Q: What does PBEsol give for monoclinic intermetallic Ba3Ag4Sn2 (C2/m)?
A: The cell volume (Z = 2) is 550.1 Å³.

Task: estimate the PBEsol result for NaHgBiS4 (I-4).
Answer: cell volume V 413.2 Å³, number of atoms in the cell 14 and volume per atom 29.51 Å³

Q: What does r²SCAN+rVV10 give for trigonal sodium lutetium indium telluride Na2LuIn3Te6 (P-3m1)?
A: The volume of the conventional unit cell is 356.5 Å³ and the number of atoms in the cell is 12.

Task: estimate the LDA result for alpha-Bi2O3 (P21/c).
Answer: conventional cell volume (20 atoms) 313.6 Å³

Task: estimate the MS0 result for cubic SiC2P4 (Pn-3m).
Answer: unit-cell volume 682.1 Å³, number of formula units Z 2 and volume per atom 48.72 Å³

Task: estimate the r²SCAN+rVV10 result for orthorhombic yttrium zinc telluride Y2ZnTe (Cmcm).
Answer: conventional cell volume (Z = 4) 420.2 Å³

Q: What does r²SCAN+D4+SOC give for rhombohedral potassium lithium fluoride KLiF2 (R-3m)?
A: The cell volume (hexagonal axes) is 240.0 Å³ and the number of formula units Z is 3.

Task: estimate the MACE-MPA-0 (machine-learned potential) result for monoclinic intermetallic NbPt (P2/m).
Answer: volume of the conventional unit cell (Z = 3) 99.12 Å³

Q: What does r²SCAN give for rhombohedral TlTi2P3O12 (R-3c)?
A: The conventional cell volume (hexagonal axes, Z = 6) is 1426 Å³.

Task: estimate the PBEsol result for Sc2AlN3 (P-3m1).
Answer: cell volume V 61.22 Å³, number of atoms in the cell 6 and volume per atom 10.20 Å³

Q: What does PBEsol give for hexagonal zirconium gallium phosphide Zr6Ga2P (P-62m)?
A: The unit cell volume (Z = 1) is 174.8 Å³.

Task: estimate the PBEsol result for tetragonal barium hafnium oxide Ba3Hf2O7 (I4/mmm).
Answer: volume of the unit cell 370.7 Å³ and number of atoms in the cell 24

Q: What does r²SCAN give for monoclinic Ti8C2N3 (C2/m)?
A: The cell volume V is 308.1 Å³ and the number of atoms in the cell is 26.

Task: estimate the MS1 result for rhombohedral magnesium titanium nitride MgTiN2 (R-3m).
Answer: unit cell volume (hexagonal axes) 118.1 Å³ and number of atoms in the cell 12

Task: estimate the MACE-MPA-0 (machine-learned potential) result for tetragonal intermetallic AuAgIn (P4/nmm).
Answer: unit cell volume (Z = 2) 119.5 Å³ and volume per atom 19.92 Å³

Task: estimate the r²SCAN result for orthorhombic AuPd2Lu2YMg3 (Amm2).
Answer: unit cell volume 382.6 Å³ and number of formula units Z 2

Q: What does TM give for trigonal rubidium lithium zinc oxide RbLiZnO2 (P3m1)?
A: The volume of the unit cell is 67.27 Å³, the number of formula units Z is 1 and the volume per atom is 13.45 Å³.

Q: What does PBEsol give for monoclinic hafnium arsenide Hf3As4 (C2/m)?
A: The cell volume V is 298.3 Å³ and the number of atoms in the cell is 14.

Q: What does PBEsol give for tetragonal aluminum telluride AlTe (I4/mcm)?
A: The unit cell volume is 418.7 Å³ and the number of formula units Z is 8.

Q: What does PBEsol give for monoclinic intermetallic PdAu (C2/m)?
A: The unit cell volume is 125.9 Å³ and the number of formula units Z is 4.

Q: What does PBEsol give for tetragonal Zn4NSbBr2 (I-4m2)?
A: The unit-cell volume is 306.1 Å³ and the number of atoms in the cell is 16.

Task: estimate the LDA result for tetragonal cadmium tin oxide CdSnO2 (P4mm).
Answer: unit cell volume 64.84 Å³ and number of atoms in the cell 4

Task: estimate the r²SCAN result for trigonal AlB2P3 (P3m1).
Answer: unit cell volume 86.68 Å³ and number of formula units Z 1

Q: What does vdW-DF3-opt2 give for monoclinic CdNa2Ge2S6 (Cc)?
A: The unit cell volume is 1050 Å³, the number of formula units Z is 4 and the volume per atom is 23.87 Å³.